DFT (r2SCAN) gives BaEr2Si3O10 in P21/m a highest LO frequency of the IR-active modes of 1089 1/cm.
DFT (r2SCAN) gives La2Bi4O9 in C2 a highest LO frequency of the IR-active modes of 601 1/cm.
r²SCAN+U and HSE06 gives MnH2CPO6 in C2/m a highest LO frequency of the IR-active modes of 3262 1/cm.
DFT (r2SCAN) gives ferroelectric tin thiohypodiphosphate a highest LO frequency of the IR-active modes of 612 1/cm.
r²SCAN and r²SCAN+rVV10 gives KInBr4 (potassium tetrabromoindate) in Pnna a highest LO frequency of the IR-active modes of 252 1/cm.
DFT (r2SCAN) gives MgCdO2 in Pmmn a highest LO frequency of the IR-active modes of 623 1/cm.
r²SCAN and HSE06 gives Cu3In2(PO4)4 in P2_1/c a highest LO frequency of the IR-active modes of 1206 1/cm.
r²SCAN and r²SCAN+rVV10 gives Ba2ZrSe4 in I4/mmm a highest LO frequency of the IR-active modes of 307 1/cm.
DFT (r2SCAN) gives BaCa2MgSi2O8 in P-3 a highest LO frequency of the IR-active modes of 1078 1/cm.
r²SCAN and HSE06 predicts that Y2GeRuO8 in C2 has a highest LO frequency of the IR-active modes of 824 1/cm.
r²SCAN+U and HSE06 predicts that SrVMoO6 in P1 has a highest LO frequency of the IR-active modes of 862 1/cm.
r²SCAN and r²SCAN+rVV10 gives SrCaZnAs2 in Cmc2_1 a highest LO frequency of the IR-active modes of 263 1/cm.
r²SCAN and r²SCAN+rVV10 predicts that C5H8LiNO4 in P1 has a highest LO frequency of the IR-active modes of 3240 1/cm.
r²SCAN and r²SCAN+rVV10 gives Tl3TaSe4 (thallium tantalum selenide) in I-43m a highest LO frequency of the IR-active modes of 284 1/cm.
DFT (r2SCAN) predicts that Sc4Hf3O12 in P-1 has a highest LO frequency of the IR-active modes of 764 1/cm.
r²SCAN+U and HSE06 gives MnSc2TeO8 in Cmmm a highest LO frequency of the IR-active modes of 871 1/cm.